{"formula": "pilsenite (Bi4Te3)", "sg": "R-3m", "xc": "r²SCAN+rVV10", "G-modulus [GPa]": 22, "modulus of elasticity in tension [GPa]": 55}
{"formula": "yttrium palladium silicide (Y2Pd2Si3)", "sg": "Cmcm, no. 63", "xc": "r2SCAN", "G-modulus [GPa]": 76.4, "modulus of elasticity in tension [GPa]": 190, "Poisson's ratio ν": 0.25, "calculated density [g cm⁻³]": 6.25, "bulk modulus −V(∂P/∂V) [GPa]": 125, "universal elastic anisotropy (A_U)": 0.05}
{"formula": "C8H13I2NO", "sg": "P21, no. 4", "xc": "r²SCAN+rVV10", "G-modulus [GPa]": 4.5, "modulus of elasticity in tension [GPa]": 11.9, "Poisson's ratio ν": 0.32, "calculated density [g cm⁻³]": 2.25, "bulk modulus −V(∂P/∂V) [GPa]": 10.1, "universal elastic anisotropy (A_U)": 3.0}
{"formula": "TlSe-type GaInTe2", "xc": "r²SCAN+rVV10", "G-modulus [GPa]": 17, "modulus of elasticity in tension [GPa]": 41}
{"formula": "Ba2ScAlS5", "sg": "Cmc21", "xc": "r²SCAN+rVV10", "G-modulus [GPa]": 26.2, "modulus of elasticity in tension [GPa]": 66.8, "Poisson's ratio ν": 0.28, "calculated density [g cm⁻³]": 3.77, "bulk modulus −V(∂P/∂V) [GPa]": 49.0, "universal elastic anisotropy (A_U)": 0.90}
{"formula": "Zr23S32", "sg": "P1", "xc": "r2SCAN", "G-modulus [GPa]": 45, "modulus of elasticity in tension [GPa]": 115}
{"formula": "niobium ruthenium arsenide (NbRuAs)", "sg": "F-43m, no. 216", "xc": "r2SCAN", "G-modulus [GPa]": 74.0, "modulus of elasticity in tension [GPa]": 197, "Poisson's ratio ν": 0.33, "calculated density [g cm⁻³]": 8.54, "bulk modulus −V(∂P/∂V) [GPa]": 198, "universal elastic anisotropy (A_U)": 0.14}
{"formula": "Co2CuO8P2", "sg": "P21/c, no. 14", "xc": "r²SCAN+U", "G-modulus [GPa]": 30, "modulus of elasticity in tension [GPa]": 81}
{"formula": "Sc4ZrSb5", "sg": "Immm", "xc": "r²SCAN+rVV10", "G-modulus [GPa]": 45.1, "modulus of elasticity in tension [GPa]": 113, "Poisson's ratio ν": 0.26, "calculated density [g cm⁻³]": 5.85, "bulk modulus −V(∂P/∂V) [GPa]": 78.1, "universal elastic anisotropy (A_U)": 1.2}
{"formula": "Sc3OsO", "sg": "Cmcm", "xc": "r2SCAN", "G-modulus [GPa]": 50.3, "modulus of elasticity in tension [GPa]": 134}
{"formula": "minyulite (KAl2(PO4)2(OH)·4H2O)", "experimental value": "density = 2.45 g/cm³ (minyulite)", "xc": "r²SCAN+rVV10", "G-modulus [GPa]": 40.1, "modulus of elasticity in tension [GPa]": 98.6, "Poisson's ratio ν": 0.23, "calculated density [g cm⁻³]": 2.51, "bulk modulus −V(∂P/∂V) [GPa]": 59.2, "universal elastic anisotropy (A_U)": 0.35}
{"formula": "HfZrZn3", "sg": "Cmcm", "xc": "r2SCAN", "G-modulus [GPa]": 72.0, "modulus of elasticity in tension [GPa]": 180, "Poisson's ratio ν": 0.25, "calculated density [g cm⁻³]": 8.85, "bulk modulus −V(∂P/∂V) [GPa]": 118, "universal elastic anisotropy (A_U)": 0.33}
{"formula": "lanthanum rhodium antimonide (LaRhSb)", "sg": "I41md, no. 109", "xc": "r²SCAN+rVV10", "G-modulus [GPa]": 28.2, "modulus of elasticity in tension [GPa]": 77.4, "Poisson's ratio ν": 0.37, "calculated density [g cm⁻³]": 8.10, "bulk modulus −V(∂P/∂V) [GPa]": 99.2, "universal elastic anisotropy (A_U)": 0.09}
{"formula": "Sr2NdSbO6", "sg": "P21/c", "experimental value": "Sr2NdSbO6 (tetragonal): density = 6.13 g/cm³", "xc": "r2SCAN", "G-modulus [GPa]": 67.2, "modulus of elasticity in tension [GPa]": 173, "Poisson's ratio ν": 0.29, "calculated density [g cm⁻³]": 6.03, "bulk modulus −V(∂P/∂V) [GPa]": 136, "universal elastic anisotropy (A_U)": 0.31}
{"formula": "AgO6Se2Sr", "sg": "C2/c, no. 15", "xc": "r2SCAN", "G-modulus [GPa]": 17.9, "modulus of elasticity in tension [GPa]": 47.7, "Poisson's ratio ν": 0.33, "calculated density [g cm⁻³]": 4.55, "bulk modulus −V(∂P/∂V) [GPa]": 41.6, "universal elastic anisotropy (A_U)": 2.0}
{"formula": "scandium platinum silicide (ScPt2Si)", "sg": "Cmcm, no. 63", "xc": "r2SCAN", "G-modulus [GPa]": 78.0, "modulus of elasticity in tension [GPa]": 206, "Poisson's ratio ν": 0.32, "calculated density [g cm⁻³]": 12.1, "bulk modulus −V(∂P/∂V) [GPa]": 187, "universal elastic anisotropy (A_U)": 0.92}